| Compound | Symmetry | Method | Remark | Energy of CH4's fragments side by side in r2SCAN [eV] |
|---|---|---|---|---|
| orthorhombic strontium nitride fluoride(101) | Pnma | r²SCAN | on (101), C next to Sr, H to N | -1.15 |